First-principles data

| compound | space group | theory | shear modulus [GPa] | tensile modulus [GPa] |
|---|---|---|---|---|
| Fe3 Ge1 V2 | P63/mmc, hexagonal | DFT (r2SCAN) | 81 | 200 |
| Gd1 Pt2 Si2 | P4/nmm, tetragonal | DFT (r2SCAN) | 46 | 127 |